DFT results

formula  symmetry  system  method  remark  result
ZnO(000-1) contacted by Sc3Si5  -  -  DFT (r2SCAN)  -  interface energy E_int -4.00 J/m^2
InWO4  #65  -  MACE-MPA-0 (machine-learned potential)  doubtful: it relaxed to a cell whose proportions differ from the given one's by over 8%  softest optical mode frequency at q = 0 (negative if unstable) 105.2 cm-1
CdSbP  #5  300 K  r²SCAN+rVV10  -  third- to second-order force ratio F3/F2 in percent at classical thermal displacements 19; four-phonon share of heat-carrying phonon scattering in per cent 10; off-diagonal contribution to lattice thermal conductivity in percent 2
chromium(III) metaphosphate (CrP3O9)  #14  -  r²SCAN+U shifted to the HSE06 gap  -  refractive index at 589 nm at 47° to the c axis 1.55; refractive index at 589 nm for light polarized along b 1.55; refractive index at 589 nm for light polarized at 31° to a 1.57
Lu2ZrO5  #2  -  DFT (r2SCAN)  -  mean atomic volume 13.0 A^3/atom
(101)-oriented TmPtAl surface  #62  terminated by TmPt over Tm  DFT (r2SCAN)  -  electron work function 3.28 eV
Pt3Zn  Cmmm  -  DFT (r2SCAN)  -  Pt 5d partial density of states at the Fermi level per eV per Pt atom 0.82; Zn 3d partial density of states at the Fermi level per eV per Zn atom 0.006
Mg5Pd  #189  -  DFT-PBEsol  -  mean density of states in a window of roughly ±0.2 eV centred on EF 0.376 states/eV per atom
Cu2ScInO4  #164  oxygen-site fluorine (FO), Wyckoff position 2d (1/3, 2/3, 0.09), most favorable growth conditions for the defect  r²SCAN with HSE06 band edges  further charges may be stable  ΔHf (EF = E_VBM + Eg/2) 1.37 eV
amorphous zirconium-aluminum-oxygen (18.2 at.% Zr, 18.2 at.% Al and 63.6 at.% O)  -  cobalt interstitial (Co_i), average over sites  DFT (r2SCAN)  the same calculation in HSE06 failed its lab check; a learned potential made the glass  (+4/+3) CTL above the VBM -0.30 eV; (+3/+2) CTL above the VBM 0.79 eV; (+2/+1) CTL above the VBM 2.31 eV; (+1/0) CTL above the VBM 3.36 eV
caesium hexafluorotantalate (CsTaF6)  #148  (3-2-12) surface  r²SCAN+rVV10  -  γ_surf 0.24 J/m^2
PdPt2In3  #164  -  DFT-PBEsol  -  formation energy -0.45 eV atom⁻¹
ordered GeSe0.75S0.25  #160  -  r²SCAN+rVV10  -  formation energy -0.24 eV atom⁻¹
AgCu2PS4  I-42m  S vacancy, in the growth that favours it most  r²SCAN with HSE06 band edges  -  ΔEf(q = 0) with the Fermi energy at the VBM 0.93 eV; ΔEf(q = -1) with the Fermi energy at the VBM 3.16 eV; ΔEf(q = -2) with the Fermi energy at the VBM 5.02 eV
Np2Co2In  P4/mbm  -  DFT (r2SCAN)  -  In 5s orbital occupancy per atom 1.0; indium 5s band centre (filled states only, Fermi level at zero) -5.77 eV; In 5p orbital occupancy per atom 1.9; indium 5p band centre (filled states only, Fermi level at zero) -2.34 eV
C2H4O6P2Sn2  #14  -  r²SCAN+rVV10 shifted to the HSE06 gap  -  threshold energy for direct absorption of 1 per micrometer 5.16 eV; computed absorption threshold measured from the band-gap energy 0.42 eV; threshold energy for direct absorption of 10 per micrometer 5.34 eV; direct absorption coefficient at 589 nm 0.00 per μm; ideal solar cell efficiency η (thickness L = 0.5 μm, direct absorption) 0.0 %